## Au₂BaO₈Sr₄ (space group I4/mmm, tetragonal)
DFT (r2SCAN) results
mean on site force constant (Ba): 112 N/m
mean on site force constant (Sr): 110 N/m
mean on site force constant (Au): 445 N/m
mean on site force constant (O): 151 N/m

## junction between Ba₀.₅Pb₀.₅HfO₃ and Ba₀.₅Pb₀.₅Sn₀.₇₅Ti₀.₂₅O₃, pseudomorphic on Ba₀.₅Pb₀.₅HfO₃(001)
a dielectric-dependent hybrid+SOC results
remark: this method failed a lab check: barrier for electrons
electron barrier from the first layer into the second: -1.066 eV

## La3Mg7Ga4 (space group C2/m)
DFT (r2SCAN) results
elastic constant (C44): 50.0 GPa
elastic constant (C55): 22.6 GPa
elastic constant (C66): 45.4 GPa
elastic constant (C15): -3.2 GPa
elastic constant (C25): -3.7 GPa
elastic constant (C35): 12.4 GPa

## A15 V3Ir (space group Pm-3n), +3% uniaxial strain along [001]
SevenNet-0 (machine-learned potential) results
lowest optical phonon at the zone centre (negative if imaginary): 90.95 cm⁻¹

## K2TeO4 (space group I4/mmm)
DFT-PBEsol results
remark: without LO-TO splitting
highest zone-center phonon frequency: 712 cm⁻¹

## VAu2 on Ge(110)
r2SCAN with HSE06 band edges results
remark: this method failed its lab check
electron barrier: 0.65 eV
hole barrier: 0.00 eV

## double perovskite barium magnesium tungstate (space group Fm3̄m, cubic), structure relaxed at the r²SCAN level
CAM-B3LYP results
theoretical least direct gap: 7.54 eV

## Ga₄In₂PSb₅ (space group P3m1, trigonal)
SevenNet-l3i5+D3(BJ) (machine-learned potential) results
lowest optical phonon at the zone centre (negative if imaginary): 21.70 cm⁻¹